Calculated properties

compound; space group; case; method; remark; result
cubic CaSiO3 perovskite; Pm-3m; Lu substituting for Ca, 1 in 8; r2SCAN meta-GGA; doubtful; "net spin moment of the cell 0.042 μB; largest spin moment on one atom 0.006 μB"
glaserite-type K3ScV2O8; -; substitutional barium impurity at the potassium site (Ba_K) (12-fold site), 11.1% Ba-doped; vdW-DF2; doubtful: the moment doesn't fit the electron count, so bands are partly filled on this k-mesh; "net spin moment of the cell 0.790 μB; largest spin moment on one atom 0.108 μB"
monoclinic K2AuCoO4; Pm; substitutional manganese impurity at the cobalt site (Mn_Co), on 1 of 4 sublattice sites; r2SCAN meta-GGA; -; "net spin moment of the cell 10 μB; largest spin moment on one atom 3.290 μB"
α-PbO2-type SnO2; -; substitutional gold impurity at the tin site (Au_Sn), 25% Au-doped; r2SCAN meta-GGA; -; "net spin moment of the cell 1 μB; largest spin moment on one atom 0.393 μB"
trigonal ordered In0.25Ga0.5Al0.25Se; P3m1; substitutional zinc impurity at the aluminum site (Zn_Al) (next to 1 In and 3 Se), on 1 of 6 sublattice sites; DFT-LDA; doubtful; "net spin moment of the cell 0.000 μB; largest spin moment on one atom 0.000 μB"
trigonal Ru5Co; P-3m1; substitutional nickel impurity at the cobalt site (Ni_Co), 16.7% Ni-doped; r2SCAN-L; doubtful; net spin moment of the cell 6.475 μB
monoclinic Tl2ZrBr6; C2/m; substitutional zinc impurity at the thallium site (Zn_Tl), on 1 of 8 sublattice sites; r2SCAN meta-GGA; -; "net spin moment of the cell 1 μB; largest spin moment on one atom 0.517 μB"
Al5As4Sb; Cm; neutral Sb vacancy, 50-atom cell; TASK; -; "net spin moment of the cell 0.996 μB; largest spin moment on one atom 0.093 μB"
trigonal CdGa2SiO6; P-3m1; neutral missing gallium atom (V_Ga), supercell of 40 atoms; r2SCAN+D3(BJ)-ATM; -; "net spin moment of the cell 3 μB; largest spin moment on one atom 0.815 μB"
tetragonal VN; I41md; substitutional nickel impurity at the vanadium site (Ni_V), on 1 of 18 sublattice sites; DFT (PBEsol); doubtful: the moment doesn't fit the electron count, so bands are partly filled on this k-mesh; "net spin moment of the cell 0.776 μB; largest spin moment on one atom 0.100 μB"
cubic YMnCo4; F-43m; neutral cobalt-on-yttrium antisite (Co_Y), supercell of 24 atoms; DFT (PBEsol); doubtful; net spin moment of the cell 39.53 μB
2H-MoTe2; P63/mmc; substitutional scandium impurity at the molybdenum site (Sc_Mo), on 1 of 8 sublattice sites; SCAN+rVV10; doubtful: the moment doesn't fit the electron count, so bands are partly filled on this k-mesh; "net spin moment of the cell 2.889 μB; largest spin moment on one atom 0.797 μB"
orthorhombic Li3ClI2; Imm2; neutral missing iodine atom (V_I), supercell of 30 atoms; WC; -; "net spin moment of the cell 1 μB; largest spin moment on one atom 0.028 μB"
NaLa2RuO6; P21/c; Re substituting for Ru, 1 in 4; optB88-vdW; not the ground state; "net spin moment of the cell 7 μB; largest spin moment on one atom 1.693 μB"
rhombohedral RbCaCl3; R3c; neutral calcium-on-rubidium antisite (Ca_Rb), supercell of 40 atoms; MS0; -; "net spin moment of the cell 1 μB; largest spin moment on one atom 0.104 μB"
trigonal Ba3Mg2Cu2Sb4; P-3m1; neutral missing barium atom (V_Ba) (9-fold site), supercell of 44 atoms; r2SCAN+D3(BJ); doubtful: the moment doesn't fit the electron count, so bands are partly filled on this k-mesh; "net spin moment of the cell 0.651 μB; largest spin moment on one atom 0.038 μB"
Ca2CoNiN2; Pmmm; Ir substituting for Co, 1 in 4; HSE06 hybrid DFT; doubtful: the cells may be in different spin or electronic states, so their differences needn't come from the stated change; "net spin moment of the cell 4 μB; largest spin moment on one atom 1.779 μB"
rhombohedral Te4O9; R-3; substitutional zirconium impurity at the tellurium site (Zr_Te) (6-fold site), on 1 of 8 sublattice sites; HLE17; -; "net spin moment of the cell 1.997 μB; largest spin moment on one atom 0.156 μB"
cubic Sr2OsH6; Fm-3m; neutral native osmium interstitial (Os_i), supercell of 72 atoms; BLYP; doubtful: the moment doesn't fit the electron count, so bands are partly filled on this k-mesh; "net spin moment of the cell 1.893 μB; largest spin moment on one atom 0.855 μB"
vysotskite (PdS); P42/m; substitutional sodium impurity at the palladium site (Na_Pd) (site 1 of 3), 6.25% Na-doped; r2SCAN+D3(BJ); -; "net spin moment of the cell 1.074 μB; largest spin moment on one atom 0.127 μB"
BaSrSbI; R3m; Ge substituting for Sb, 1 in 7; r2SCAN meta-GGA; -; "net spin moment of the cell 0.994 μB; largest spin moment on one atom 0.261 μB"
half-Heusler TiPtGe; F-43m; Na substituting for Ge, 1 in 8; mTASK; doubtful: the moment doesn't fit the electron count, so bands are partly filled on this k-mesh; "net spin moment of the cell 1.667 μB; largest spin moment on one atom 0.522 μB"
orthorhombic Cs2AgAs; Cmcm; neutral missing silver atom (V_Ag), supercell of 32 atoms; r2SCAN meta-GGA; -; "net spin moment of the cell 1 μB; largest spin moment on one atom 0.223 μB"
orthorhombic YAlGeO5; Pbam; substitutional bismuth impurity at the germanium site (Bi_Ge), on 1 of 4 sublattice sites; AM05; doubtful; "net spin moment of the cell 0.499 μB; largest spin moment on one atom 0.092 μB"